First-principles data

crystal & space group & case & theory & remark & static dielectric constant \\
\hline
Mg2SrUO6 & R-3 & - & PBEsol+U+D4 & - & 12 \\
Ba3P2O8 & R-3m & +2.25% [1-100]/[11-20] shear strain & r2SCAN meta-GGA & - & 14 \\
BaO3 & Aea2 & - & DFT (PBEsol) & - & 10 \\
Li4CuNBrCl & Imm2 & - & r2SCAN meta-GGA & - & 9 \\
Cs2Ba2AsSb & P4mm & at 2 GPa & r2SCAN+D4 & doubtful & 12 \\
CsTa(PO4)2 & C2/m & - & r2SCAN meta-GGA & - & 9 \\
BaAl2Se2Te2 & Cccm & -1% [100] uniaxial strain & r2SCAN meta-GGA & - & 10 \\
zinc tin nitride (ZnSnN2) & P3m1 & - & r2SCAN meta-GGA & - & 29 \\
SrCa2O3 & P-3m1 & - & r2SCAN meta-GGA & - & 15 \\
tavorite lithium iron hydroxyphosphate & - & - & r2SCAN+U and HSE06 & - & 10 \\
Sr2CrSnO6 & C2/m & - & r2SCAN+U and HSE06 & - & 25 \\
tetragonal cadmium diphosphide & - & - & DFT (PBE) & - & 12 \\